Computed values

## CuGa2AsTe2 [I-4m2]
r²SCAN+rVV10 results
unit-cell volume (12 atoms): 304.4 Å³
volume per atom: 25.37 Å³

## MoReN [P-6m2]
DFT (r2SCAN) results
unit-cell volume (Z = 2): 69.90 Å³
volume per atom: 11.65 Å³

## CoNi2Cu3Al6 [Pm]
DFT (r2SCAN) results
unit-cell volume: 146.7 Å³
number of formula units Z: 1
volume per atom: 12.22 Å³

## Li5Fe6P6 [Cmm2]
DFT (r2SCAN) results
unit-cell volume (34 atoms): 503.2 Å³

## Tl2Sn2S3 [C2/c]
r²SCAN+rVV10 results
unit-cell volume (28 atoms): 765.2 Å³
volume per atom: 27.33 Å³

## Ag2Ni3Sn2 [R-3m]
r²SCAN+rVV10 results
unit-cell volume (hexagonal axes): 325.0 Å³
number of formula units Z: 3

## BaAuAgSnGe [C2]
DFT (r2SCAN) results
unit-cell volume: 247.9 Å³
number of formula units Z: 2

## Ga6AlAsSb6 [Imm2]
hybrid DFT (HSE06) results
unit-cell volume: 784.8 Å³
number of formula units Z: 2

## MgZrRuZn [F-43m]
DFT-PBEsol results
unit-cell volume (16 atoms): 262.5 Å³
volume per atom: 16.40 Å³

## Ga2Al5P4Sb3 [R3m]
PET-OMat-S (machine-learned potential) results
unit-cell volume (hexagonal axes): 1032 Å³
number of atoms in the cell: 42
volume per atom: 24.58 Å³

## CoGaAl [Cmcm]
DFT (r2SCAN) results
unit-cell volume: 359.0 Å³
number of formula units Z: 8

## LaYSc2O6 [I-42m]
DFT-PBEsol results
unit-cell volume (Z = 2): 250.2 Å³
volume per atom: 12.51 Å³

## sodium yttrium bromide [Fm-3m]
DFT (r2SCAN) results
unit-cell volume (40 atoms): 1382 Å³

## alpha-tin [Fd-3m]
DFT-PBE results
unit-cell volume (8 atoms): 294.4 Å³

## Ni3InSnS2 [C2/m]
DFT (r2SCAN) results
unit-cell volume: 471.8 Å³
number of formula units Z: 4
volume per atom: 16.85 Å³

## Tb4P3S [I4/mmm]
r²SCAN+rVV10 results
unit-cell volume (16 atoms): 358.4 Å³
volume per atom: 22.40 Å³

## CaAl2O4 [P21/m]
rMS-RPBEl results
unit-cell volume: 150.1 Å³
number of atoms in the cell: 14

## LaAu4Ag2 [I4/mmm]
r²SCAN+SOC results
unit-cell volume: 280.9 Å³
number of atoms in the cell: 14
volume per atom: 20.07 Å³

## MgIr6Ga6 [P6/mmm]
MACE-MPA-0 (machine-learned potential) results
unit-cell volume: 209.8 Å³
number of formula units Z: 1
volume per atom: 16.14 Å³

## RbNiUTe3 [P21/m]
r²SCAN+rVV10 results
unit-cell volume: 400.7 Å³
number of atoms in the cell: 12

## Tl2CaPbBr6 [Fm-3m]
DFT-PBEsol results
unit-cell volume (Z = 4): 1483 Å³
volume per atom: 37.07 Å³

## C6H4INO [P21]
PET-MAD-S 1.6+D3(BJ) (machine-learned potential) results
unit-cell volume (Z = 2): 336.0 Å³

## Ba3Au [R-3]
DFT (r2SCAN) results
unit-cell volume (hexagonal axes, Z = 6): 1330 Å³

## Rb2CdI4 [I4/mmm]
MS2 results
unit-cell volume: 643.4 Å³
number of formula units Z: 2

## Sc2Co5IrB4 [Cmmm]
hybrid DFT (HSE06) results
unit-cell volume: 250.6 Å³
number of atoms in the cell: 24

## PaBO4 [I41/amd]
DFT (r2SCAN) results
unit-cell volume (24 atoms): 262.8 Å³

## C5H13Cl3N2Mn [P21]
r²SCAN+D3(BJ) results
unit-cell volume (Z = 2): 525.5 Å³

## CuW3 [Immm]
DFT (r2SCAN) results
unit-cell volume (8 atoms): 120.9 Å³
volume per atom: 15.11 Å³

## Ba2Sm2MnFe3O11 [P1]
DFT (r2SCAN) results
unit-cell volume (Z = 2): 480.3 Å³

## Y2BiO2 [I4/mmm]
DFT-PBEsol results
unit-cell volume: 196.5 Å³
number of atoms in the cell: 10

## Ba2Ti5HO9 [P4/mmm]
DFT (r2SCAN) results
unit-cell volume (Z = 1): 196.7 Å³

## Al2SiTe [Pna21]
DFT (r2SCAN) results
unit-cell volume: 422.7 Å³
number of formula units Z: 4